Simulation summary

[HSE06+D3] Ga2Si4O11 (space group P-1): average electron effective mass = 0.50 mₑ
[r²SCAN] melt-quenched amorphous (ZrO2)0.5(HfO2)0.36(MgO)0.14 (remark: a learned potential made the glass): ε(0) = 20.496
[r²SCAN + spin-orbit coupling] Fe4VTi5 (space group No. 123): m_orb(V) for M ∥ c = -0.019 μ_B, V orbital moment for magnetization along the a axis = -0.019 μ_B
[r²SCAN] NbFr2F6 (space group No. 12): saturation magnetization = 0.064 T
[HSE06] AgAu5In2 (space group I4/mmm) (remark: doubtful: it relaxed to a cell whose proportions differ from the given one's by over 8%): E_form = -0.14 eV per atom
[r²SCAN] Ga5Rh3Ca2 (space group No. 72): average volume per atom = 18.0 A^3/atom
[r²SCAN+rVV10 with HSE06 band edges] rhombohedral Ga2O3 (0001)/GeS (100) heterointerface: valence band offset ΔEv (positive if lower in GeS) = -2.52 eV, conduction band offset ΔEc (positive if lower in GeS) = 0.42 eV
[r²SCAN+rVV10] LuOBr (space group P4/nmm): closest Lu–O contact distance = 2.17 Å, closest Lu–Br contact distance = 3.11 Å
[r²SCAN] Al7As3Sb4 (space group R3m): calculated minimum direct band gap = 0.837 eV
[r²SCAN] Ba3Zn2 (space group P4/mbm): distance to the convex hull = 48 meV/atom, cohesive energy of the solid = 1.93 eV per atom, volumetric mass density = 4.50 g/cm3
[r²SCAN] Nb2Ti2LaNa3O12 (space group No. 5): me* (7° from [001]) = 0.48 mₑ, me* at 7° from the (100) plane normal = 0.54 mₑ, electron effective mass along b = 38 mₑ
[r²SCAN] Mo2YLaC3 (space group No. 8): E_form = -0.32 eV per atom
[r²SCAN] GaZn8Au6 (space group No. 148): small-sphere absorption in water over the 400–700 nm range = 15 μm²/μm³, small-sphere absorption in water over the 700–1350 nm range = 5.0 μm²/μm³
[r²SCAN + spin-orbit coupling] Ba2ZnScB3O9 (space group No. 2), holes (remark: The holes are so heavy that they may hop rather than move in bands, which the calculation assumes): Seebeck coefficient at room temperature and a carrier concentration of 1e+18 cm⁻³ = 746 uV/K, Seebeck coefficient at room temperature and a carrier concentration of 1e+19 cm⁻³ = 547 uV/K, Seebeck coefficient at room temperature and a carrier concentration of 1e+20 cm⁻³ = 348 uV/K, Seebeck coefficient at room temperature and a carrier concentration of 1e+21 cm⁻³ = 147 uV/K
[r²SCANh] Sn8CuSr7O24 (space group No. 99): calculated energy gap = 2.82 eV
[r²SCAN] In3AlPAs3 (space group Pmm2), at 2 GPa: lowest optical phonon frequency at Γ (imaginary shown as negative) = 46.70 cm^-1